Simulation summary

According to r²SCAN+rVV10, amorphous silicon-carbon-hydrogen (19 at.% Si, 70 at.% C and 11 at.% H, ρ = 2.460 g/cm³) (remark: a learned potential made the glass) has a constant-volume specific heat (harmonic approximation, 100 K) of 0.168 kJ/(kg K), a constant-volume specific heat (harmonic approximation, 150 K) of 0.328 kJ/(kg K), a constant-volume specific heat (harmonic approximation, 200 K) of 0.489 kJ/(kg K), a constant-volume specific heat (harmonic approximation, 250 K) of 0.640 kJ/(kg K), a constant-volume specific heat (harmonic approximation, 300 K) of 0.777 kJ/(kg K) and a constant-volume specific heat (harmonic approximation, 400 K) of 1.00 kJ/(kg K).

At the r²SCAN+rVV10 level, a-Si0.5K0.3Ge0.2O1.55 (remark: a learned potential made the glass; the cells have voids) shows a constant-volume specific heat (harmonic approximation, 500 K) of 0.812 kJ/(kg K) and a constant-volume specific heat (harmonic approximation, 600 K) of 0.853 kJ/(kg K).

According to r²SCAN+rVV10, a-In0.48Zn0.26Zr0.26O1.5 (remark: a learned potential made the glass) has a constant-volume specific heat (harmonic approximation, 100 K) of 0.185 kJ/(kg K), a constant-volume specific heat (harmonic approximation, 150 K) of 0.270 kJ/(kg K), a constant-volume specific heat (harmonic approximation, 200 K) of 0.334 kJ/(kg K), a constant-volume specific heat (harmonic approximation, 250 K) of 0.380 kJ/(kg K), a constant-volume specific heat (harmonic approximation, 300 K) of 0.412 kJ/(kg K) and a constant-volume specific heat (harmonic approximation, 400 K) of 0.452 kJ/(kg K).

At the r²SCAN+rVV10 level, amorphous zirconium hafnium oxide (Hf/(Zr+Hf) = 0.08) (remark: a learned potential made the glass) shows a constant-volume specific heat (harmonic approximation, 100 K) of 0.167 kJ/(kg K), a constant-volume specific heat (harmonic approximation, 150 K) of 0.264 kJ/(kg K), a constant-volume specific heat (harmonic approximation, 200 K) of 0.341 kJ/(kg K), a constant-volume specific heat (harmonic approximation, 250 K) of 0.396 kJ/(kg K), a constant-volume specific heat (harmonic approximation, 300 K) of 0.436 kJ/(kg K) and a constant-volume specific heat (harmonic approximation, 400 K) of 0.487 kJ/(kg K).

At the r²SCAN+rVV10 level, a-Si0.38Ba0.35B0.27O1.52 (remark: a learned potential made the glass) shows a constant-volume specific heat (harmonic approximation, 500 K) of 0.591 kJ/(kg K) and a constant-volume specific heat (harmonic approximation, 600 K) of 0.624 kJ/(kg K).

According to r²SCAN+rVV10, amorphous Si13In10As6S71 (remark: a learned potential made the glass) has a constant-volume specific heat (harmonic approximation, 100 K) of 0.293 kJ/(kg K), a constant-volume specific heat (harmonic approximation, 150 K) of 0.384 kJ/(kg K), a constant-volume specific heat (harmonic approximation, 200 K) of 0.444 kJ/(kg K), a constant-volume specific heat (harmonic approximation, 250 K) of 0.483 kJ/(kg K), a constant-volume specific heat (harmonic approximation, 300 K) of 0.509 kJ/(kg K) and a constant-volume specific heat (harmonic approximation, 400 K) of 0.540 kJ/(kg K).

At the r²SCAN+rVV10 level, a-Ge0.2Te0.32Se0.48 (remark: a learned potential made the glass) shows a constant-volume specific heat (harmonic approximation, 500 K) of 0.263 kJ/(kg K) and a constant-volume specific heat (harmonic approximation, 600 K) of 0.264 kJ/(kg K).

According to r²SCAN+rVV10, amorphous Ge36S50Te14 (remark: a learned potential made the glass) has a constant-volume specific heat (harmonic approximation, 500 K) of 0.400 kJ/(kg K) and a constant-volume specific heat (harmonic approximation, 600 K) of 0.405 kJ/(kg K).

According to r²SCAN, Fe0.4Co0.25B0.35 amorphous alloy (remark: a learned potential made the glass) has a constant-volume specific heat (harmonic approximation, 500 K) of 0.559 kJ/(kg K) and a constant-volume specific heat (harmonic approximation, 600 K) of 0.574 kJ/(kg K).

According to r²SCAN+rVV10, a-Sb0.59Te0.23Se0.18 (remark: a learned potential made the glass) has a constant-volume specific heat (harmonic approximation, 100 K) of 0.178 kJ/(kg K), a constant-volume specific heat (harmonic approximation, 150 K) of 0.197 kJ/(kg K), a constant-volume specific heat (harmonic approximation, 200 K) of 0.205 kJ/(kg K), a constant-volume specific heat (harmonic approximation, 250 K) of 0.209 kJ/(kg K), a constant-volume specific heat (harmonic approximation, 300 K) of 0.211 kJ/(kg K) and a constant-volume specific heat (harmonic approximation, 400 K) of 0.213 kJ/(kg K).

According to r²SCAN+rVV10, amorphous Ta32Zr31Hf25Si12 oxide (remark: a learned potential made the glass) has a constant-volume specific heat (harmonic approximation, 100 K) of 0.142 kJ/(kg K), a constant-volume specific heat (harmonic approximation, 150 K) of 0.212 kJ/(kg K), a constant-volume specific heat (harmonic approximation, 200 K) of 0.268 kJ/(kg K), a constant-volume specific heat (harmonic approximation, 250 K) of 0.310 kJ/(kg K), a constant-volume specific heat (harmonic approximation, 300 K) of 0.341 kJ/(kg K) and a constant-volume specific heat (harmonic approximation, 400 K) of 0.384 kJ/(kg K).

At the r²SCAN+rVV10 level, amorphous aluminum lanthanum boron oxynitride (La/(Al+La+B) = 0.14, B/(Al+La+B) = 0.07, N/(N+O) = 0.1) (remark: a learned potential made the glass) shows a constant-volume specific heat (harmonic approximation, 500 K) of 0.791 kJ/(kg K) and a constant-volume specific heat (harmonic approximation, 600 K) of 0.831 kJ/(kg K).

At the r²SCAN+rVV10 level, a-Si0.5Mg0.27Al0.23O1.61 (remark: a learned potential made the glass) shows a constant-volume specific heat (harmonic approximation, 100 K) of 0.265 kJ/(kg K), a constant-volume specific heat (harmonic approximation, 150 K) of 0.434 kJ/(kg K), a constant-volume specific heat (harmonic approximation, 200 K) of 0.575 kJ/(kg K), a constant-volume specific heat (harmonic approximation, 250 K) of 0.690 kJ/(kg K), a constant-volume specific heat (harmonic approximation, 300 K) of 0.783 kJ/(kg K) and a constant-volume specific heat (harmonic approximation, 400 K) of 0.919 kJ/(kg K).

According to r²SCAN+rVV10, a-Hf0.49Sc0.35La0.16O1.75 (remark: a learned potential made the glass) has a constant-volume specific heat (harmonic approximation, 500 K) of 0.403 kJ/(kg K) and a constant-volume specific heat (harmonic approximation, 600 K) of 0.416 kJ/(kg K).

At the r²SCAN+rVV10 level, a-Hf0.59Ti0.41O2 (remark: a learned potential made the glass) shows a constant-volume specific heat (harmonic approximation, 100 K) of 0.139 kJ/(kg K), a constant-volume specific heat (harmonic approximation, 150 K) of 0.214 kJ/(kg K), a constant-volume specific heat (harmonic approximation, 200 K) of 0.275 kJ/(kg K), a constant-volume specific heat (harmonic approximation, 250 K) of 0.320 kJ/(kg K), a constant-volume specific heat (harmonic approximation, 300 K) of 0.354 kJ/(kg K) and a constant-volume specific heat (harmonic approximation, 400 K) of 0.397 kJ/(kg K).

According to r²SCAN+rVV10, amorphous silicon-carbon-nitrogen-hydrogen (33 at.% Si, 11 at.% C, 28 at.% N and 28 at.% H, ρ = 2.725 g/cm³) (remark: a learned potential made the glass) has a constant-volume specific heat (harmonic approximation, 500 K) of 1.14 kJ/(kg K) and a constant-volume specific heat (harmonic approximation, 600 K) of 1.25 kJ/(kg K).